| formula | space group | functional | result | observed |
|---|---|---|---|---|
| FrTiVF6 | #74 | r2SCAN+U | Curie temperature (Tc) 37 K; mean-field estimate of the ordering temperature 56 K; asymptotic Curie temperature 38 K; magnon bandwidth W 33 meV; quadratic spin-wave dispersion coefficient 35 meV Å²; exchange constant A 0.37 pJ/m | - |
| MgMn2(BO3)2 | #146 | r2SCAN+U | Curie temperature (Tc) 33 K; mean-field estimate of the ordering temperature 56 K; asymptotic Curie temperature -80 K; magnon bandwidth W 5.8 meV | - |
| RaMn2F6 | #162 | r2SCAN+U | Curie temperature (Tc) 8.6 K; mean-field estimate of the ordering temperature 20 K; asymptotic Curie temperature 20 K; magnon bandwidth W 4.1 meV; quadratic spin-wave dispersion coefficient 1.7 meV Å²; exchange constant A 0.04 pJ/m | - |
| CsMnFeCl6 | #149 | r2SCAN+U+rVV10 | Curie temperature (Tc) 8.9 K; mean-field estimate of the ordering temperature 30 K; asymptotic Curie temperature -41 K; magnon bandwidth W 3.4 meV | - |
| LiPdH2F8 | #2 | r2SCAN+rVV10 | Curie temperature (Tc) 17 K; mean-field estimate of the ordering temperature 42 K; asymptotic Curie temperature 42 K; magnon bandwidth W 45 meV; quadratic spin-wave dispersion coefficient 26 meV Å²; exchange constant A 0.08 pJ/m | - |
| V5Co | #65 | r2SCAN | Curie temperature (Tc) 172 K; mean-field estimate of the ordering temperature 235 K | - |
| TaNiIr2 | #123 | r2SCAN | Curie temperature (Tc) 244 K; mean-field estimate of the ordering temperature 279 K; asymptotic Curie temperature 279 K; magnon bandwidth W 274 meV | - |
| PbCrO3 | #221 | r2SCAN | Curie temperature (Tc) 243 K; mean-field estimate of the ordering temperature 315 K; asymptotic Curie temperature 315 K; magnon bandwidth W 123 meV | Curie-Weiss temperature -240 K |
| V3Cr2Mn | P4/mmm | r2SCAN | Curie temperature (Tc) 1700 K; mean-field estimate of the ordering temperature 2480 K; asymptotic Curie temperature -4830 K; magnon bandwidth W 821 meV | - |
| NaMnCrF6 | #150 | r2SCAN+U | Curie temperature (Tc) 13 K; mean-field estimate of the ordering temperature 31 K; asymptotic Curie temperature 18 K; magnon bandwidth W 9.0 meV; quadratic spin-wave dispersion coefficient 5.5 meV Å²; exchange constant A 0.11 pJ/m | Curie temperature 21 K |
| SrCo(SO4)2 | #148 | r2SCAN+U | Curie temperature (Tc) 0.79 K; mean-field estimate of the ordering temperature 1.4 K; asymptotic Curie temperature 1.4 K; magnon bandwidth W 0.36 meV; quadratic spin-wave dispersion coefficient 0.48 meV Å²; exchange constant A 0.00 pJ/m | - |
| V3O7 | #59 | r2SCAN+U+rVV10 | Curie temperature (Tc) 3.5 K; mean-field estimate of the ordering temperature 5.1 K; asymptotic Curie temperature 5.1 K; magnon bandwidth W 5.8 meV; quadratic spin-wave dispersion coefficient 11 meV Å²; exchange constant A 0.04 pJ/m | V3O7 (C2/c): Curie-Weiss temperature 4 K |
| ZrCo2Al5 | #139 | r2SCAN | Curie temperature (Tc) 28 K; mean-field estimate of the ordering temperature 31 K; asymptotic Curie temperature 31 K; magnon bandwidth W 88 meV | - |
| Sr2GaTiO6 | Fm-3m | r2SCAN | Curie temperature (Tc) 127 K; mean-field estimate of the ordering temperature 179 K; asymptotic Curie temperature 179 K; magnon bandwidth W 916 meV | - |
| double perovskite Sr2MnUO6 | - | r2SCAN+U | Curie temperature (Tc) 25 K; mean-field estimate of the ordering temperature 37 K; asymptotic Curie temperature 37 K; magnon bandwidth W 7.4 meV | - |
| Sc2FeAu | #123 | r2SCAN | Curie temperature (Tc) 881 K; mean-field estimate of the ordering temperature 1180 K; asymptotic Curie temperature 1180 K | - |